## CaF2 [Fm-3m]
SevenNet-0 (machine-learned potential) results
volume of the conventional unit cell: 168.1 Å³
number of atoms in the cell: 12
volume per atom: 14.01 Å³

## Ca5Os2N6 [I4/mmm]
GGA-PBE results
volume of the conventional unit cell: 408.7 Å³
number of formula units Z: 2
volume per atom: 15.72 Å³

## SnGe₇ [P3m1]
GFN1-xTB (tight binding) results
volume of the conventional unit cell (8 atoms): 202.1 Å³
volume per atom: 25.26 Å³

## Sn₃HfS₈ [P3̄m1]
r2SCAN+rVV10 results
volume of the conventional unit cell: 276.4 Å³
number of formula units Z: 1

## MgPd2Al9 [I41/amd]
r2SCAN meta-GGA results
volume of the conventional unit cell (48 atoms): 805.4 Å³
volume per atom: 16.78 Å³

## Al₂InP₂As [I4̄m2]
SevenNet-l3i5 (machine-learned potential) results
volume of the conventional unit cell: 283.7 Å³
number of formula units Z: 2

## TlTa₃₆Si₁₇C₁₈ [P6̄m2]
r2SCAN meta-GGA results
volume of the conventional unit cell (Z = 1): 996.5 Å³

## HgCuBr2 [P-4m2]
PBE+D4 results
volume of the conventional unit cell (4 atoms): 103.1 Å³

## diphosphorus pentaselenide [P2₁/c]
r2SCANh results
volume of the conventional unit cell: 823.2 Å³
number of formula units Z: 4

## HgMgO₂ [C2/c]
GGA-PBEsol results
volume of the conventional unit cell: 207.8 Å³
number of atoms in the cell: 16

## Co₃VSe₄ [P4̄3m]
DFT-LDA results
volume of the conventional unit cell: 139.1 Å³
number of formula units Z: 1

## dithallium sulfide [Fd3̄m]
r2SCAN+rVV10 results
volume of the conventional unit cell (48 atoms): 1439 Å³
volume per atom: 29.97 Å³

## CaMg2Cu2 [P-1]
HSE06 hybrid DFT results
volume of the conventional unit cell (5 atoms): 109.8 Å³
volume per atom: 21.96 Å³

## Cu2MnIn [Fm-3m]
vdW-DF3-opt2 results
volume of the conventional unit cell (16 atoms): 232.0 Å³

## Ag₃Ni₄Co₅ [Cm]
r2SCAN meta-GGA results
remark: doubtful: it relaxed to a cell whose proportions differ from the given one's by over 8%
volume of the conventional unit cell (24 atoms): 301.5 Å³

## IrCa₂Ge₂ [C2/m]
r2SCAN meta-GGA results
volume of the conventional unit cell: 428.6 Å³
number of atoms in the cell: 20

## Zr₂ScTlSe₆ [P3̄1m]
r2SCAN meta-GGA results
volume of the conventional unit cell (Z = 1): 309.7 Å³
volume per atom: 30.97 Å³

## vacancy-ordered double perovskite cesium chlorostannate
GGA-PBE results
volume of the conventional unit cell (Z = 4): 1243 Å³

## Al₃Cu₄ [C2/m]
PET-OMAD-S (machine-learned potential) results
volume of the conventional unit cell (14 atoms): 179.4 Å³
volume per atom: 12.81 Å³

## PbSi₂Ge₂C₅ [R3m]
GFN1-xTB (tight binding) results
volume of the conventional unit cell (hexagonal axes, Z = 3): 382.7 Å³

## InPt₉TiHf [I4/mmm]
SevenNet-0 (machine-learned potential) results
volume of the conventional unit cell (Z = 4): 777.7 Å³
volume per atom: 16.20 Å³

## Sc₃Y₃P₂As₃Sb [Cm]
r2SCAN meta-GGA results
volume of the conventional unit cell (24 atoms): 549.7 Å³

## SnInF₃ [P2₁/c]
r2SCAN meta-GGA results
volume of the conventional unit cell: 417.6 Å³
number of atoms in the cell: 20

## HgAg₂GeSe₄ [I4̄]
MACE-MPA-0 (machine-learned potential) results
volume of the conventional unit cell (Z = 2): 442.6 Å³
volume per atom: 27.66 Å³